## NaPt3B (P6/mmm)
PBEsol + SOC results
superconducting critical temperature T$_c$ at μ* = 0.10: 0.00 K
superconducting critical temperature T$_c$ at μ* = 0.16: 0.00 K

## Au3Sn (I4/mmm)
r2SCAN, with independent particles results
extinction coefficient κ of the film at a wavelength of 193 nm: 1.74
Re(ñ) of the film at 193 nm: 1.34